When the (101̄) surface of TaNb₂C₃ in C2/m, no. 12 (terminated by TaNb₂C₃ over TaNb₂C₃) is calculated with DFT-r2SCAN, the isotropic surface stress f (tensile positive) is 4.3 N/m.

When NiPdIrO6 in P-31c is calculated with r2SCAN+U, the saturation magnetization is 0.12 T.

When Ir3PtRh4 in R-3m is calculated with DFT-PBEsol, the elastic stiffness coefficient c33 is 626.2 GPa, the elastic stiffness coefficient c44 is 171.3 GPa, the largest normal-mode wavenumber at the simulation cell's Brillouin-zone center is 245.0 cm^-1, the IrRh–PtRh mixing energy (R3̄m endmembers as reference) is 20.70 meV per atom, the Poisson's ratio (Voigt–Reuss–Hill average) is 0.257 and the polycrystalline longitudinal elastic wave velocity vl is 5.756 km/s.

We ran DFT-r2SCAN on Ru₂Sb₃P in Pm, no. 6 (at T = 300 K) and found that its phonon frequency below which 50% of the heat is carried for a grain size of 100 nm is 96 cm^-1 and its phonon frequency below which 90% of the heat is carried for a grain size of 100 nm is 169 cm^-1.

We ran DFT-r2SCAN on SrAu₂ in P6/mmm, no. 191 and found that its shear modulus is 18.3 GPa, its tensile modulus is 49.7 GPa, its negative ratio of transverse to axial strain is 0.36, its mass per unit volume is 10.5 g/cm3, its inverse volume compressibility is 51.0 GPa and its universal anisotropy factor AU is 1.1.

We ran r2SCAN+rVV10 on VTeSe in C2/m, no. 12 and found that its net spin moment is 0.0 μB/atom.

We ran DFT-r2SCAN on CoNiP₂ in Pmc2₁, no. 26 and found that its volume is 12 Å³/atom.

We ran r2SCAN with HSE06 band edges on Li on Hg's site in Mg2HgZnS4 in I-42m (remark: further charges may be stable) and found that its number of unpaired electrons (q = 0) is 1 and its number of unpaired electrons (q = -1) is 0.00.